Calculated properties

r2SCAN+rVV10 gives PtMnS4 (space group C2/m) a volume of the unit cell of 225.6 Å³ and a number of formula units Z of 2.
r²SCAN gives TcSc3 (space group P63/mmc) a volume of the unit cell of 159.6 Å³, a number of formula units Z of 2 and a volume per atom of 19.95 Å³.
r2SCAN+rVV10 predicts that Cu3K5Br9 (space group I4mm) has a volume of the unit cell (Z = 2) of 991.8 Å³ and a volume per atom of 29.17 Å³.
HSE gives GaIn2Zn2Ge (space group P1) a volume of the unit cell (Z = 1) of 122.9 Å³.
DFT-LDA predicts that MnCo3 (space group P-6m2) (remark: doubtful) has a volume of the unit cell of 39.32 Å³ and a number of atoms in the cell of 4.
r²SCAN gives CdBaF4 (space group Cmc21) a volume of the unit cell (Z = 4) of 410.8 Å³.
r²SCAN gives KLuW2O8 (space group C2/c) a volume of the unit cell (Z = 4) of 616.8 Å³.
OFR2 gives CuAsSe (space group P-3m1) a volume of the unit cell (6 atoms) of 127.0 Å³.
r2SCANh predicts that BaY2O4 (space group Pnma) has a volume of the unit cell (28 atoms) of 434.0 Å³.
PET-OMat-S (machine-learned potential) gives Co4Ru3NiSi3Ge (space group Pm) a volume of the unit cell (12 atoms) of 142.9 Å³ and a volume per atom of 11.91 Å³.
PET-MAD-S 1.6+D3(BJ) (machine-learned potential) predicts that HgZn5S4Te2 (space group R3) has a volume of the unit cell (hexagonal axes) of 828.9 Å³, a number of formula units Z of 3 and a volume per atom of 23.02 Å³.
PET-OMAD-S (machine-learned potential) predicts that AlGaP2 (space group P-4m2) has a volume of the unit cell of 81.17 Å³ and a number of formula units Z of 1.
r2SCAN+rVV10 predicts that Cs3As2Cl9 (space group P-3m1) has a volume of the unit cell (Z = 1) of 412.9 Å³ and a volume per atom of 29.49 Å³.
r²SCAN gives AlRu2Ga (space group Fm-3m) a volume of the unit cell of 213.8 Å³, a number of formula units Z of 4 and a volume per atom of 13.36 Å³.
GGA-PBEsol predicts that SrSi4O9 (space group P-6c2) has a volume of the unit cell (Z = 2) of 333.9 Å³.
HSE predicts that Be2SnGeP4 (space group I-4) has a volume of the unit cell (16 atoms) of 296.5 Å³ and a volume per atom of 18.53 Å³.